Computed values

Cu₂Mo (Fd-3m, cubic) by WC -> mean density of states in a window of roughly ±0.2 eV centred on E_F 0.864 states/eV per atom
AuMg₄Pd₂Rh (R-3m, rhombohedral), +2% uniaxial strain parallel to [0001] by r²SCAN -> mean density of states in a window of roughly ±0.2 eV centred on E_F 0.401 states/eV per atom, strain energy per atom 2.953 meV/atom, axial stress under uniaxial loading (tensile positive) 2.957 GPa
Ga₂Pd₅Sr (Immm, orthorhombic), +2.4% biaxial strain parallel to (100), zero out-of-plane strain by r2SCAN+D3(BJ) -> mean density of states in a window of roughly ±0.2 eV centred on E_F 0.300 states/eV per atom
S₂Ta, 2D sheet by WC -> mean density of states in a window of roughly ±0.2 eV centred on E_F 0.778 states/eV per atom
AgMo (P2₁/m, monoclinic) by HSE12s+SOC -> mean density of states in a window of roughly ±0.2 eV centred on E_F 0.380 states/eV per atom
LiO₈ (C2, monoclinic), biaxial ε_∥ = -0.8%, (001) plane by HSE (remark: doubtful: the k-mesh, or the interpolation on it, may be too coarse) -> mean density of states in a window of roughly ±0.2 eV centred on E_F 0.195 states/eV per atom
GeS₂Sc₃(11-20) surface (P-3m1, trigonal), film thickness 5.6 Å by HSE -> mean density of states in a window of roughly ±0.2 eV centred on E_F 0.392 states/eV per atom
Rh₃SbZn₂ (P-3m1, trigonal) by vdW-DF-cx -> mean density of states in a window of roughly ±0.2 eV centred on E_F 0.576 states/eV per atom
CrNi₆Sn (P4/mmm, tetragonal) by PBEsol+SOC -> mean density of states in a window of roughly ±0.2 eV centred on E_F 0.935 states/eV per atom, largest local spin magnetic moment μ_spin 1.700 μB, magnitude of the largest atomic orbital magnetic moment 0.012 μB
Ru4Zn2SnGe (P4/mmm), on the lattice of Ru4Zn2GaGe by HSE -> mean density of states in a window of roughly ±0.2 eV centred on E_F 0.657 states/eV per atom
AlZn (Cm, monoclinic) by r²SCAN -> mean density of states in a window of roughly ±0.2 eV centred on E_F 0.293 states/eV per atom, direction-averaged Drude plasma frequency 10.35 eV, directionally averaged resistivity–mean free path product 7.196 10⁻¹⁶ Ω m²
NbSeTe, 2D sheet, double layer, 180° relative rotation, Se facing a hollow of the other layer by r2SCAN+rVV10 -> mean density of states in a window of roughly ±0.2 eV centred on E_F 0.967 states/eV per atom
cubic perovskite BaNbO3 (Pm-3m), at 6 GPa by SCAN -> mean density of states in a window of roughly ±0.2 eV centred on E_F 0.246 states/eV per atom
AlNb₃Ru₄ (R-3m, rhombohedral) by optB88-vdW (remark: doubtful: the average over energy may be far from the value at the Fermi level itself, and can even change the other way) -> mean density of states in a window of roughly ±0.2 eV centred on E_F 0.921 states/eV per atom
AlC₂Ta₂Zr₃ (P3m1, trigonal) by GGA-PBEsol -> mean density of states in a window of roughly ±0.2 eV centred on E_F 0.641 states/eV per atom
Ba₃Ge₂Si₂ (Immm, orthorhombic) by DFT-LDA -> mean density of states in a window of roughly ±0.2 eV centred on E_F 0.595 states/eV per atom